DFT results

Cd4TeSe2S [#121], vanadium-on-cadmium substitution, growth conditions giving the lowest defect formation energy by r²SCAN+rVV10 with HSE06 band edges → formation energy with Fermi level at valence band top (charge +3) 0.96 eV, formation energy with Fermi level at valence band top (charge +2) 0.51 eV, formation energy with Fermi level at valence band top (charge +1) 0.30 eV, formation energy with Fermi level at valence band top (charge 0) 1.54 eV
wurtzite-stannite SnHgAg2Se4, tin on the mercury site (Sn_Hg), growth conditions giving the lowest defect formation energy by r²SCAN+rVV10 with HSE06 band edges (remark: further charges may be stable) → formation energy with Fermi level at valence band top (charge +2) 0.11 eV, formation energy with Fermi level at valence band top (charge +1) 0.44 eV
ordered Cd0.25Zn0.75Te [#215], lithium-on-cadmium substitution (Li_Cd), growth conditions giving the lowest defect formation energy by r²SCAN+rVV10 with HSE06 band edges → formation energy with Fermi level at valence band top (charge +1) 1.43 eV, formation energy with Fermi level at valence band top (charge 0) 0.84 eV, formation energy with Fermi level at valence band top (charge -1) 0.92 eV
LaBiO4 [C2/c], Pm on La's site, in equilibrium with the phases into which the crystal would decompose by r²SCAN with HSE06 band edges → formation energy with Fermi level at valence band top (charge +4) -2.36 eV, formation energy with Fermi level at valence band top (charge +3) -1.84 eV